Simulation summary

## IrRh8Ru2V (space group #139)
DFT-r2SCAN results
net magnetization: 0.00 μB per atom

## ZnBeTe2 (space group #122)
DFT-HSE06 results
calculated smallest valence-to-conduction band gap at the same k-point: 2.874 eV
hole effective mass mh* harmonically averaged over directions: 0.270 m_0

## Al2Bi2SrO7 (space group #155)
DFT-r2SCAN results
energy above the hull (EAH): 63 meV per atom
cohesive energy of the solid: 5.21 eV per atom
mass density: 5.60 g cm⁻³
energy of formation including the spin-orbit interaction: -2.362 eV per atom

## Mn2Tl3KCl9 (space group #164)
DFT-HSE06 results
maximum absolute local magnetic moment on Mn (atomic-sphere integration): 4.15 μ_B

## OsK3Br2F6 (space group #12)
DFT-r2SCAN results
mean atomic volume: 25.0 Å^3/atom

## CuCaBaF7 (space group #14)
DFT-r2SCAN results
Ca NQCC (absolute value): 3.19 MHz
Ca NQR frequency ν_NQR (highest line): 0.680 MHz
EFG Vzz (Cu): -2.90 ×10²¹ V/m²
asymmetry parameter η of the Cu EFG tensor: 0.05
Cu NQCC (absolute value): 15.4 MHz
Cu NQR frequency ν_NQR (highest line): 7.73 MHz

## B8O (space group #8)
DFT-r2SCAN results
46 component of the elastic stiffness tensor in Voigt notation: -19.5 GPa

## TlNiInCl6 (space group P312)
r2SCAN+U+rVV10 results
mean atomic volume: 27.5 Å^3/atom

## CuLuSe2 (space group #166)
PET-MAD-S 1.6 (machine-learned potential) results
lowest zone-center optical phonon frequency (negative if imaginary): 46.97 cm^-1

## InSc2Y (space group #123)
DFT-r2SCAN results
saturation magnetization: 0.21 T
spin polarization ratio at the Fermi level: 73 %

## hexagonal NiMg2, +1.5% shear strain between [11-20] and [1-100]
r2SCAN+rVV10 results
DOS within ~0.4 eV of EF: 0.477 states/eV per atom

## BaKPSe4 (space group #62)
strained cells' levels (r2SCAN, without spin-orbit coupling) results
deformation potential constant for holes: 1.9 eV

## Ba2Mo3O10 (space group C2/m)
r2SCAN+U and HSE06 results
high-frequency dielectric constant: 5.70
ionic permittivity: 35.0
optical index n: 2.39
birefringence: 0.360
R (below Eg): 0.168
clamped-ion polarisability: 29.7 Å³ per formula unit

## BaNO3Cl (space group #62)
DFT-r2SCAN results
conduction-band Fröhlich electron–phonon coupling constant: 8.42
hole Fröhlich coupling constant: 9.58
average LO phonon energy: 28 meV

## Gd2Hf2O7 (space group Fd-3m)
r2SCAN and HSE06 results
frequency of the strongest IR mode: 290 cm^-1
integrated intensity of the strongest infrared absorption band: 6601 km/mol
ΣI_IR: 11436 km/mol
maximum polar LO phonon wavenumber: 681 cm^-1

## C14H12InN5O8 (space group Aea2)
r2SCAN+rVV10 results
mean atomic volume: 10.4 Å^3/atom

## PuRb2O3 (space group #12)
r2SCAN+U results
energy above the hull (EAH): 0.0 meV per atom
mass density: 6.77 g cm⁻³

## La2Co3CuGe4 (space group P-4m2)
DFT-r2SCAN results
Cu 3d orbital occupancy per atom: 9.7
EF-referenced center of mass of the occupied Cu 3d partial DOS: -3.32 eV
Ge 4s orbital occupancy per atom: 1.4
EF-referenced center of mass of the occupied Ge 4s partial DOS: -8.75 eV
Ge 4p orbital occupancy per atom: 3.0
EF-referenced center of mass of the occupied Ge 4p partial DOS: -3.03 eV

## CoCu2SiO5 (space group #12), double counting: fixed, bands: r2scan, kelvin: 600
r2SCAN+DMFT at 600 K with a fixed double counting results
proportion of states on the magnetic ions at the poorer edge of the DMFT band gap, defined as 0 if the gap is absent or set by a broad band: 40 %

## Rh5BaAs3 (space group #63), (113)-oriented surface
DFT-r2SCAN results
surface energy per unit area: 1.24 J m⁻²

## HgLi2SiS3Se (space group #8)
r2SCAN+D3(BJ)-ATM results
lowest zone-center optical phonon frequency (negative if imaginary): 47.21 cm^-1
mean electronic dielectric constant ε∞: 5.432
isotropically averaged refractive index n(λ → ∞): 2.331

## Si0.09375Ge0.90625–Si0.5625Ge0.375Sn0.0625 heterointerface grown on Si0.75Ge0.25(001)
HSE06 + SOC results
conduction band offset (Si0.5625Ge0.375Sn0.0625 relative to Si0.09375Ge0.90625): -0.231 eV
valence band offset (Si0.09375Ge0.90625 relative to Si0.5625Ge0.375Sn0.0625): 0.318 eV
calculated Eg(Si0.09375Ge0.90625): 0.634 eV
calculated Eg(Si0.5625Ge0.375Sn0.0625): 0.721 eV

## ScZrRuPd (space group F-43m)
DFT-r2SCAN results
scandium 3d density of states at the Fermi energy per eV per scandium atom: 0.53
zirconium 4d density of states at the Fermi energy per eV per zirconium atom: 0.91
ruthenium 4d density of states at the Fermi energy per eV per ruthenium atom: 0.45
palladium 4d density of states at the Fermi energy per eV per palladium atom: 0.35

## CdSb2 (space group I4122), +1.5% biaxial strain in the (110) plane
DFT-PBEsol results
mean atomic volume: 31.2 Å^3/atom